Computed values

We ran r2SCAN with HSE06 band edges on a scandium-on-calcium antisite in CaAgScS3 (space group No. 11) (optimal growth conditions for forming the defect) and found that its formation energy with Fermi level at valence band top (charge +2) is 0.74 eV, its formation energy with Fermi level at valence band top (charge +1) is 0.29 eV and its formation energy with Fermi level at valence band top (charge 0) is 1.83 eV.
When Fe3Ni7Pd2 (space group No. 12) is calculated with DFT-r2SCAN, the site moments (Pd) is 0.29 μB.
We ran DFT-r2SCAN on Pd2SbTe3 (space group No. 164) and found that its electrons per atom (filled shells, Te 5s) is 1.9, its band centre from the Fermi level (filled shells, Te 5s) is -11.66 eV, its electrons per atom (filled shells, Te 5p) is 4.1 and its band centre from the Fermi level (filled shells, Te 5p) is -3.39 eV.
We ran revPBE on anosovite-type Ta3N5 and found that its highest phonon at Γ with LO-TO splitting is 907 cm⁻¹.
When Rb2CO3 (space group No. 14) is calculated with PBE+D3, the formation energy is -1.82 eV per atom. Measurements on Rb2CO3 (P21/c) find a formation enthalpy of -1136 kJ/mol (298 K).
We ran r2SCAN+rVV10 on Bi5Nb3O15 (space group No. 30) (remark: has imaginary modes) and found that its most imaginary phonon frequency is -133 cm-1 and its highest phonon frequency is 925 cm-1.
When ZrNb2N (space group No. 129) is calculated with DFT-r2SCAN, the reflectance (450 nm) is 52 %, the reflectance (550 nm) is 58 %, the reflectance (633 nm) is 63 % and the reflectance (650 nm) is 64 %.
We ran DFT-HSE06 on magnesium at the gallium position paired with scandium at the gallium position in GaN and found that its transition level above valence band (0/-1) is 0.13 eV and its transition level below conduction band (0/-1) is 3.06 eV.
When Na2BeSnF6 (space group No. 1) is calculated with DFT-r2SCAN, the energy above hull is 49 meV/atom, the cohesive energy is 4.40 eV/atom, the density is 3.44 g/cm³ and the formation energy with spin-orbit coupling is -2.952 eV/atom.
We ran HSE06+SOC on free carriers (electrons) in double perovskite Ca3WO6 and found that its Seebeck coefficient at 900 K (doping 1e+18 per cm³) is -750 μV/K, its Seebeck coefficient at 900 K (doping 1e+19 per cm³) is -552 μV/K, its Seebeck coefficient at 900 K (doping 1e+20 per cm³) is -356 μV/K and its Seebeck coefficient at 900 K (doping 1e+21 per cm³) is -176 μV/K.
When SrAg2GeTe4 (space group No. 23) is calculated with r2SCAN+rVV10, the wavelength (dip in reflectance) is 410 nm and the reflectance (dip in reflectance) is 32 %.
We ran DFT-PBEsol on In3NAs2 (space group No. 156) (pressure: 2 GPa) and found that its density of states within about 0.4 eV of the Fermi level is 0.132 states/eV per atom.